Q: What does PBEsol+DMFT give for MoZrS3Te [P3m1]?
A: The Sommerfeld coefficient γ is 15.576 mJ/(mol K²).

Task: estimate the PBEsol+DMFT result for Ni6TiGe6 [P6/mmm].
Answer: Sommerfeld coefficient γ 31.46 mJ/(mol K²)

Task: estimate the PBEsol+DMFT result for TaCoPt2Al4 [P4/mmm].
Answer: Sommerfeld coefficient γ 20.008 mJ/(mol K²)

Q: What does PBEsol+DMFT give for Pd4Rh [C2/m]?
A: The Sommerfeld coefficient γ is 23.790 mJ/(mol K²).

Q: What does PBEsol+DMFT give for Cu7Co5 [Cmmm]?
A: The Sommerfeld coefficient γ is 165.2 mJ/(mol K²).

Task: estimate the PBEsol+DMFT result for Cu2NiPd4 [C2/m].
Answer: Sommerfeld coefficient γ 25.844 mJ/(mol K²)

Q: What does PBEsol+DMFT give for WNi2Au [P4/mmm]?
A: The Sommerfeld coefficient γ is 6.344 mJ/(mol K²).

Task: estimate the PBEsol+DMFT result for orthorhombic NiGe [Pnma].
Answer: Sommerfeld coefficient γ 1.422 mJ/(mol K²)

Task: estimate the PBEsol+DMFT result for W2VSe4Te2 [P3m1] (-3% biaxial strain in the (0001) plane).
Answer: Sommerfeld coefficient γ 40.824 mJ/(mol K²)

Task: estimate the PBEsol+DMFT result for CoLaSiP [P4/nmm].
Answer: Sommerfeld coefficient γ 11.636 mJ/(mol K²)

Task: estimate the PBEsol+DMFT result for Ag3Co4 [R-3m] (+1.5% uniaxial strain along [11-20], other dimensions held).
Answer: Sommerfeld coefficient γ 119.00 mJ/(mol K²)

Q: What does PBEsol+DMFT give for Ni2Al3 [I4/mmm]?
A: The Sommerfeld coefficient γ is 3.170 mJ/(mol K²).

Task: estimate the PBEsol+DMFT result for Al4Nb2Sc [I4/mmm].
Answer: Sommerfeld coefficient γ 7.476 mJ/(mol K²)

Task: estimate the PBEsol+DMFT result for the (110) surface of HfFePtAl [F-43m] (4.4 Å film).
Answer: Sommerfeld coefficient γ 14.876 mJ/(mol K²)

Task: estimate the PBEsol+DMFT result for the (110) surface of Heusler GaNi2Hf (4.2 Å film).
Answer: Sommerfeld coefficient γ 13.048 mJ/(mol K²)

Task: estimate the PBEsol+DMFT result for Ti2MgC [R-3m].
Answer: Sommerfeld coefficient γ 6.688 mJ/(mol K²)